Calculated properties

Ge3Sn4 (space group P-3m1) / PET-OMAD-S (machine-learned potential) / volume of the conventional unit cell: 170.4 Å³ / number of atoms in the cell: 7 / volume per atom: 24.34 Å³
lanthanum carbide (LaC₆) (space group P6₃/mmc, #194) / r²SCAN / volume of the conventional unit cell: 155.5 Å³ / number of formula units Z: 2
Ni₁₁In₅ intermetallic (space group P2/m, #10) / r²SCAN / volume of the conventional unit cell (16 atoms): 212.3 Å³ / volume per atom: 13.27 Å³
MgTiPd2Ga2 (space group P-3m1) / r²SCAN / volume of the conventional unit cell (6 atoms): 95.52 Å³
MgPo (space group F-43m) / HSE06 / volume of the conventional unit cell: 294.5 Å³ / number of formula units Z: 4
TiSiS (space group P4/nmm, #129) / r²SCAN / volume of the conventional unit cell (Z = 2): 89.28 Å³
Zr2SiAsTe2 (space group P-4m2) / BEEF-vdW / volume of the conventional unit cell (Z = 1): 145.1 Å³
LiGaSeS (space group I2₁2₁2₁, #24) / optB88-vdW / volume of the conventional unit cell: 352.6 Å³ / number of atoms in the cell: 16